Calculated properties

Q: What does PET-OMat-S (machine-learned potential) give for ZnIn2SSe3 (P1)?
A: The E_f is -0.61 eV per atom.

Task: estimate the revPBE+D3 result for K3GdF6 (P21/c).
Answer: E_f -3.31 eV per atom